Simulation summary

Within r2SCAN+rVV10, C4H16CaCl2N8O4 [P21/c] is found to have a nearest neighbours (N–H) of 1.01 Å, a nearest neighbours (C–O) of 1.26 Å, a nearest neighbours (Ca–O) of 2.29 Å and a nearest neighbours (H–Cl) of 2.37 Å. BiScS2 [C2/c] was studied in r2SCAN+rVV10, where its nearest neighbours (Sc–S) equals 2.55 Å and its nearest neighbours (Bi–S) equals 2.77 Å. orthorhombic silicon disulfide was studied in r2SCAN+rVV10, where its nearest neighbours (Si–S) equals 2.13 Å. Y2ScCu4Ge4 [Immm] was studied in r2SCAN meta-GGA, where its nearest neighbours (Cu–Ge) equals 2.44 Å, its nearest neighbours (Sc–Ge) equals 2.86 Å and its nearest neighbours (Y–Cu) equals 2.95 Å. Within r2SCAN+rVV10, Sr4Bi3 [I-43d] is found to have a nearest neighbours (Sr–Bi) of 3.39 Å. Cs4Rb3NaF8 [R-3m] was studied in r2SCAN meta-GGA, where its nearest neighbours (Na–F) equals 2.64 Å, its nearest neighbours (Rb–F) equals 2.79 Å and its nearest neighbours (Cs–F) equals 2.93 Å. Within r2SCAN meta-GGA, TaRu3 [Pm-3m] is found to have a nearest neighbours (Ta–Ru) of 2.74 Å. TlBaYBr6 [P-31c] was studied in r2SCAN+rVV10, where its nearest neighbours (Y–Br) equals 2.80 Å, its nearest neighbours (Ba–Br) equals 3.21 Å and its nearest neighbours (Tl–Br) equals 3.29 Å.